Calculated properties

We ran PBEsol+DMFT on PtPd<sub>4</sub>Te in C2/m, No. 12 and found that its electronic heat capacity coefficient is 10.728 mJ/(mol K²).

When Ni3Sn2 (phase not stated) is measured, the formation enthalpy is -46 kcal/mol (298 K). We ran DFT-r2SCAN on Ni3Sn2 in R-3m and found that its E_above_hull is 30 meV per atom, its crystal binding energy relative to isolated atoms is 4.28 eV atom⁻¹, its density of states at the Fermi level is 0.56 per eV per atom, its band value of the electronic specific heat coefficient is 6.60 mJ/(mol K²), its crystallographic density D<sub>x</sub> is 8.93 g/cm3 and its formation energy E<sub>f</sub> calculated with spin–orbit coupling (SOC) is -0.184 eV atom⁻¹.

We ran DFT-r2SCAN on Ni<sub>9</sub>Hf<sub>2</sub>La in R-3m, No. 166 and found that its E_above_hull is 54 meV per atom, its crystal binding energy relative to isolated atoms is 5.25 eV atom⁻¹, its density of states at the Fermi level is 0.75 per eV per atom, its band value of the electronic specific heat coefficient is 21.1 mJ/(mol K²), its crystallographic density D<sub>x</sub> is 10.44 g/cm3 and its formation energy E<sub>f</sub> calculated with spin–orbit coupling (SOC) is -0.370 eV atom⁻¹.

When FeLaN<sub>3</sub> in P-1, No. 2 is calculated with DFT-r2SCAN, the E_above_hull is 150 meV per atom, the crystal binding energy relative to isolated atoms is 5.26 eV atom⁻¹, the density of states at the Fermi level is 0.07 per eV per atom, the band value of the electronic specific heat coefficient is 0.85 mJ/(mol K²) and the crystallographic density D<sub>x</sub> is 5.94 g/cm3.

We ran r2SCAN+rVV10 on a-Zr<sub>18.5</sub>La<sub>9.1</sub>Ti<sub>4.2</sub>Si<sub>3.1</sub>O<sub>65.2</sub> (remark: a learned potential made the glass) and found that its vibrational entropy S<sub>vib</sub> at 300 K is 2.38 k_B per atom and its zero point energy E<sub>ZP</sub> is 68.3 meV per atom.

When AgFeS2 in I-42d is calculated with DFT-r2SCAN, the S<sub>vib</sub>(50 K) is 24.4 J/(mol K), the S<sub>vib</sub>(100 K) is 54.8 J/(mol K), the S<sub>vib</sub>(200 K) is 104.0 J/(mol K), the S<sub>vib</sub>(298 K) is 138.8 J/(mol K), the S<sub>vib</sub>(600 K) is 205.2 J/(mol K) and the S<sub>vib</sub>(1000 K) is 255.6 J/(mol K).

When WNi2Ir in I-4m2 is calculated with DFT-r2SCAN, the E_above_hull is 29 meV per atom, the crystal binding energy relative to isolated atoms is 6.28 eV atom⁻¹, the density of states at the Fermi level is 0.61 per eV per atom, the band value of the electronic specific heat coefficient is 5.72 mJ/(mol K²), the crystallographic density D<sub>x</sub> is 16.15 g/cm3 and the formation energy E<sub>f</sub> calculated with spin–orbit coupling (SOC) is -0.186 eV atom⁻¹.

We ran a learned potential, harmonic, at constant volume, without any electrons' part, on a structure that the potential relaxed and DFT didn't on vanadium aluminium carbide MAX phase (V2AlC) in P6<sub>3</sub>/mmc, No. 194 (element: C) and found that its harmonic phonon heat capacity at 298 K calculated with a machine-learned potential is 75.2 J/(mol K).

We ran r2SCAN, harmonic on AcHO in Pnma and found that its band-edge frequency ratio f<sub>upper</sub>/f<sub>lower</sub> of the first phononic bandgap calculated with r2SCAN (1 if no gap exists) is 1.55, its phonon zero-point energy computed with the r2SCAN functional is 71.8 meV per atom and its vib. entropy (298 K, r2SCAN) is 65.7 J/(mol K).

When WRu<sub>2</sub>O<sub>6</sub> in P321, No. 150 is calculated with PET-OMat, harmonic, at constant volume, on a structure that the potential relaxed and DFT didn't, the harmonic phonon heat capacity at 298 K calculated with a machine-learned potential is 165.6 J/(mol K).

We ran r2SCAN+rVV10 on Bi<sub>4</sub>SnBa<sub>4</sub> in P4<sub>2</sub>/nmc, No. 137 and found that its E_above_hull is 41 meV per atom, its crystal binding energy relative to isolated atoms is 3.46 eV atom⁻¹, its density of states at the Fermi level is 0.08 per eV per atom, its band value of the electronic specific heat coefficient is 1.71 mJ/(mol K²), its crystallographic density D<sub>x</sub> is 6.47 g/cm3 and its formation energy E<sub>f</sub> calculated with spin–orbit coupling (SOC) is -0.965 eV atom⁻¹.

When RhMnAs in P4/nmm, No. 129 is calculated with DFT-r2SCAN, the E_above_hull is 167 meV per atom, the crystal binding energy relative to isolated atoms is 4.20 eV atom⁻¹, the density of states at the Fermi level is 0.38 per eV per atom, the band value of the electronic specific heat coefficient is 2.67 mJ/(mol K²) and the crystallographic density D<sub>x</sub> is 9.18 g/cm3.

We ran DFT-r2SCAN on AlPd<sub>8</sub>Te<sub>2</sub> in C2/m, No. 12 and found that its E_above_hull is 24 meV per atom, its crystal binding energy relative to isolated atoms is 4.13 eV atom⁻¹, its density of states at the Fermi level is 0.36 per eV per atom, its band value of the electronic specific heat coefficient is 9.5 mJ/(mol K²), its crystallographic density D<sub>x</sub> is 10.32 g/cm3 and its formation energy E<sub>f</sub> calculated with spin–orbit coupling (SOC) is -0.400 eV atom⁻¹.

We ran DFT-r2SCAN on Pt<sub>2</sub>TiMg in P4/mmm, No. 123 and found that its E_above_hull is 0.0 meV per atom, its crystal binding energy relative to isolated atoms is 5.41 eV atom⁻¹, its density of states at the Fermi level is 0.36 per eV per atom, its band value of the electronic specific heat coefficient is 3.40 mJ/(mol K²), its crystallographic density D<sub>x</sub> is 12.41 g/cm3 and its formation energy E<sub>f</sub> calculated with spin–orbit coupling (SOC) is -0.950 eV atom⁻¹.

When OsCuSrO<sub>5</sub> in C2/c, No. 15 is calculated with DFT-r2SCAN, the E_above_hull is 22 meV per atom, the crystal binding energy relative to isolated atoms is 5.10 eV atom⁻¹, the density of states at the Fermi level is 0.30 per eV per atom, the band value of the electronic specific heat coefficient is 5.68 mJ/(mol K²), the crystallographic density D<sub>x</sub> is 6.69 g/cm3 and the formation energy E<sub>f</sub> calculated with spin–orbit coupling (SOC) is -1.602 eV atom⁻¹.

When InCo<sub>13</sub>La<sub>6</sub> in I4/mcm, No. 140 is calculated with DFT-r2SCAN, the E_above_hull is 18 meV per atom, the crystal binding energy relative to isolated atoms is 4.46 eV atom⁻¹, the density of states at the Fermi level is 0.68 per eV per atom, the band value of the electronic specific heat coefficient is 32.2 mJ/(mol K²) and the crystallographic density D<sub>x</sub> is 7.46 g/cm3.